Simulation summary

[r2SCAN] GaLa₂Ni₃ [P6₃/mmc]: reflectivity for light of wavelength 450 nm = 52 %, reflectivity for light of wavelength 550 nm = 62 %, reflectivity for light of wavelength 633 nm = 61 %, reflectivity for light of wavelength 650 nm = 61 %
[r2SCAN+rVV10] (010)-oriented ordered GeTe₀.₈S₀.₂ surface [Imm2], GeTe termination above Te, from the bulk band edges: valence band maximum below the vacuum level = 4.2 eV
[r2SCAN] Pt₃Si₄TiY₂ [P4̄m2]: imaginary dielectric function ε2 (interband only) at 0.5 eV = 36, imaginary dielectric function ε2 (interband only) at 0.75 eV = 33, imaginary dielectric function ε2 (interband only) at 1 eV = 29, imaginary dielectric function ε2 (interband only) at 1.25 eV = 29, imaginary dielectric function ε2 (interband only) at 1.5 eV = 24, imaginary dielectric function ε2 (interband only) at 2 eV = 18
[r2SCAN with HSE06 band edges] Nb₂O₈ZnZr [P2], F incorporated on the O sublattice, Wyck. 2e, frac. coords [0.28, 0.8, 0.81]: trap level Et − Ev (1+/0) = 4.15 eV, acceptor ionization energy (0/1-) = 4.20 eV
[PBEsol] Al₅AsN₄ [Cm], Se incorporated on the N sublattice (site 1 of 2), sublattice concentration 1/12: electronic density of states near the Fermi level (within about 0.4 eV) = 0.093 states/eV per atom
[HSE06] AuNa₄P₂Rb [R3̄m]: V/N = 26 Å3/atom
[r2SCAN+U+rVV10] VO(OH)2 [C2/c]: net magnetic moment μ = 0.2 μB per atom
[r2SCAN] CuInNi₂ [Pmmn]: Vzz(Ni) = 0.84 ×10²¹ V/m², EFG asymmetry (Ni) = 0.14, magnitude of CQ(Ni) = 3.30 MHz, highest pure quadrupole resonance frequency of nickel = 1.66 MHz, Vzz(Cu) = 0.65 ×10²¹ V/m², EFG asymmetry (Cu) = 0.71
[r2SCAN] CuK₂O₇P₂ [P4̄2₁m]: ΔHf = -2.2 eV per atom
[r2SCAN] Zr3GeN [Cmcm], (130) surface, ending in Ge over Zr: direction-averaged surface stress (tensile positive) = 2.1 N/m
[G0W0+BSE] Si2STeSe2 [Cm]: lowest direct exciton binding energy = 0.482 eV, refractive index at 589 nm including excitonic effects = 2.376
[r2SCAN] BCoNb [Pnma]: site-projected magnetic moment of Co = 0.33 μ_B
[r2SCAN shifted to the HSE06 gap] potassium ozonide (KO₃) [I4/mcm]: RI at 589 nm (polarization ⊥ c) = 1.69, RI at 589 nm (along c) = 1.41
[r2SCAN] N₃TaZr [Pnma]: effective mass of electrons along the crystallographic c axis = 0.74 m_0, electron m* (∥ b) = 0.88 m_0, me* along a = 1.5 m_0
[r2SCAN] Ag₂Ca₃Ge [P3̄m1]: average Bader volume of Ca = 14.6 Å3, average Bader volume of Ag = 32.4 Å3, average Bader volume of Ge = 37.1 Å3
[r2SCAN+U] F₁₉Fe₃Sr₅ [Cc]: largest spin magnetic moment in an atom-centered sphere = 4.09 μ_B, average spin splitting in the highest 1 eV of occupied states = 0.007 eV, mean spin-splitting energy over the first 1 eV of the unoccupied bands = 0.00 eV, relative energy of the lowest-lying non-altermagnetic spin structure (lowest altermagnet taken as zero) = 0.0 meV per magnetic atom
[Boltzmann equation in r2SCAN+rVV10] Er₃S₆Sc [P2₁/m]: r2SCAN BTE coherent share of κ_lat at 300 K = 6.31 %, max-to-min anisotropy ratio of the phonon thermal conductivity at 300 K from r²SCAN BTE calculations = 1.75, smallest principal value of the lattice thermal conductivity tensor at 300 K from the Boltzmann transport equation with r²SCAN = 2.75 W m⁻¹ K⁻¹, ⟨Γ/ω⟩ (phonon BTE, r2SCAN, 300 K) = 1.56 %, average lattice thermal conductivity at 300 K (r2SCAN+rVV10) = 3.49 W m⁻¹ K⁻¹
[r2SCAN] CaDyF₆Na [P3]: basal-plane hole effective mass = 12 m_0, c-axis hole effective mass = 5.6 m_0
[PBEsol] MgY2Li [P4mm]: lowest ω_opt(Γ) (< 0 if imaginary) = 102.5 cm-1, ab-plane electron-phonon resistivity at 300 K = 87.52 μΩ·cm, ρph(300 K) along c = 126.9 μΩ·cm, e-ph coupling constant = 0.932, electron mean free path λ (300 K) = 1.748 nm
[r2SCAN] Fe₂La₃Sn₇ [Cmmm]: N(EF) = 0.55 per eV per atom
[r2SCAN+DMFT at 600 K with J = 1.1 eV and a fixed double counting] Heusler Co₂GaTa, j: 1.1, double counting: fixed, bands: r2scan, kelvin: 600: minimum of the magnetic-ion character at the VBM and at the CBM (DMFT, 0 if gapless or if the gap is set by a wide band) = 0.00 %
[r2SCAN] CoPtTaV [Pmmm]: net magnetic moment μ = 0.0 μB per atom
[DD-RSH-CAM] zirconium disulphide (ZrS₂) [P6₃mc], P incorporated on the S sublattice, Wyckoff site 2b, x = 1/3, y = 2/3, z = 0.38 (remark: further charges may be stable): trap level Et − Ev (1+/1-) = 0.75 eV, trap depth Ec − Et (1+/1-) = 1.22 eV
[r2SCAN+rVV10 with HSE06 band edges] Pb(100)/ML BiOI junction (remark: this method failed a lab check: a barrier's change between two contacts, against spectra): Schottky barrier height for holes = 2.468 eV